BaAgScSe3 (P21/m) by r2SCAN+rVV10 => energy above the hull (EAH) 0.0 meV per atom, atomisation energy per atom 4.64 eV per atom, density 5.71 g cm⁻³
triclinic Ag₂PdSnF₈ (P1̄, #2) by r2SCAN => energy above the hull (EAH) 48 meV per atom, atomisation energy per atom 3.53 eV per atom, density 5.40 g cm⁻³, DFT+SOC formation energy -1.852 eV per atom
tetragonal Pb₂OF₂ (P4₂/nmc, #137) by r2SCAN => energy above the hull (EAH) 0.0 meV per atom, atomisation energy per atom 4.09 eV per atom, density 8.08 g cm⁻³, DFT+SOC formation energy -1.925 eV per atom [experiment: density 8.16 g/cm³ (single crystal, measured density)]
MgMn2S4 (I41/amd) by r2SCAN => energy above the hull (EAH) 47 meV per atom, atomisation energy per atom 3.94 eV per atom, density 3.18 g cm⁻³
monoclinic Na₂Cr₂SiS₆ (C2/m, #12) by r2SCAN => energy above the hull (EAH) 17 meV per atom, atomisation energy per atom 3.98 eV per atom, density 2.96 g cm⁻³
Ba3(VO)2(PO4)4 (P-1) by r2SCAN => energy above the hull (EAH) 0.0 meV per atom, atomisation energy per atom 5.78 eV per atom, density 4.03 g cm⁻³
triclinic K₂Au(HF₂)F₄ (P1̄, #2) by r2SCAN => energy above the hull (EAH) 39 meV per atom, atomisation energy per atom 3.38 eV per atom, density 3.86 g cm⁻³, DFT+SOC formation energy -2.123 eV per atom
orthorhombic C₈H₇F₃O (P2₁2₁2₁, #19) by r2SCAN+rVV10 => energy above the hull (EAH) 229 meV per atom, atomisation energy per atom 4.92 eV per atom, density 1.58 g cm⁻³
PtCr2O8 (C2/m) by r2SCAN+rVV10 => energy above the hull (EAH) 27 meV per atom, atomisation energy per atom 4.70 eV per atom, density 5.14 g cm⁻³, DFT+SOC formation energy -1.403 eV per atom
tetragonal CsRbSnCl₄ (I4mm, #107) by r2SCAN+rVV10 => energy above the hull (EAH) 55 meV per atom, atomisation energy per atom 3.31 eV per atom, density 3.16 g cm⁻³, DFT+SOC formation energy -1.828 eV per atom
monoclinic K₆Br₃Cl₂F (C2/m, #12) by r2SCAN+rVV10 => energy above the hull (EAH) 38 meV per atom, atomisation energy per atom 3.33 eV per atom, density 2.58 g cm⁻³
monoclinic Tl₃Bi₂PuS₆ (C2/m, #12) by r2SCAN+rVV10 => energy above the hull (EAH) 1 meV per atom, atomisation energy per atom 3.70 eV per atom, density 7.56 g cm⁻³, DFT+SOC formation energy -0.740 eV per atom